crystal  space group  functional  result
zinc-blende SiGe  -  GFN1-xTB (tight binding)  unit-cell volume 185.1 Å³; number of formula units Z 4
monoclinic LuTaO4  Pc, No. 7  SevenNet-0 (machine-learned potential)  unit-cell volume 147.9 Å³; number of atoms in the cell 12
rhombohedral MnSb2FeO6  R3, No. 146  SevenNet-l3i5 (machine-learned potential)  unit-cell volume (hexagonal axes, Z = 3) 396.8 Å³
CuSi64  R-3m  r²SCAN  unit-cell volume (hexagonal axes, 195 atoms) 3892 Å³
orthorhombic Sc2MnCuCd4  Amm2, No. 38  SevenNet-l3i5 (machine-learned potential)  unit-cell volume 314.1 Å³; number of atoms in the cell 16
2H-NbS2  -  rev-vdW-DF2  unit-cell volume 117.2 Å³; number of atoms in the cell 6; volume per atom 19.53 Å³
triclinic NbPdP8  P-1, No. 2  r²SCAN  unit-cell volume (10 atoms) 173.8 Å³
tetragonal ZrIr2As2  I4/mmm, No. 139  GGA-PBEsol  unit-cell volume (10 atoms) 170.0 Å³
cubic ZrIrAuAl  F-43m, No. 216  mBEEF  unit-cell volume 265.3 Å³; number of formula units Z 4
trigonal Ba2GaSi3  P3m1, No. 156  r²SCAN  unit-cell volume 156.1 Å³; number of atoms in the cell 6
orthorhombic CuSe  Pmmn, No. 59  LDA  unit-cell volume (Z = 2) 68.72 Å³
tetragonal ordered ZrSiTe0.5S0.5  P4mm, No. 99  r²SCAN  unit-cell volume (6 atoms) 119.5 Å³
tetragonal Ti2CoCu  P4/mmm, No. 123  GGA-PBEsol  unit-cell volume (Z = 1) 53.09 Å³
triclinic SnBi3Sb6  P1, No. 1  r2SCAN+rVV10  unit-cell volume 321.3 Å³; number of formula units Z 1
trigonal PtAs  P-3m1, No. 164  GGA-PBEsol  unit-cell volume (4 atoms) 76.60 Å³; volume per atom 19.15 Å³
In4NP2Sb  P3m1  TM  unit-cell volume 197.1 Å³; number of atoms in the cell 8; volume per atom 24.64 Å³
monoclinic La2Ti2SiO9  C2/m, No. 12  GGA-PBEsol  unit-cell volume 687.9 Å³; number of formula units Z 4
tetragonal SrCa2LaRh  P4/mmm, No. 123  GGA-PBEsol  unit-cell volume (5 atoms) 177.0 Å³
monoclinic Cu2ZrTeSeS  C2/m, No. 12  r²SCAN  unit-cell volume 557.0 Å³; number of atoms in the cell 24
trigonal VMoN2  P-3m1, No. 164  r²SCAN  unit-cell volume 37.10 Å³; number of formula units Z 1
monoclinic Zn3SnPb2As3Sb3  Cm, No. 8  SG4  unit-cell volume 677.9 Å³; number of atoms in the cell 24; volume per atom 28.25 Å³
ordered Hf0.5Zr0.5O2  C2/m, No. 12  SevenNet-0 (machine-learned potential)  unit-cell volume 349.8 Å³; number of atoms in the cell 24
monoclinic Li2CoMnO4  P2/c, No. 13  r2SCAN+U  unit-cell volume (Z = 2) 140.2 Å³
monoclinic CaLa3Ni  C2/m, No. 12  r²SCAN  unit-cell volume 684.4 Å³; number of atoms in the cell 20; volume per atom 34.22 Å³